Calculated properties

cubic antiperovskite Sr3SiO / HSE06 / cell volume V 127.9 Å³ / number of formula units Z 1 / volume per atom 25.58 Å³
Sr3PN [Cm] / r2SCAN+D4 / volume of the conventional unit cell (Z = 6) 816.9 Å³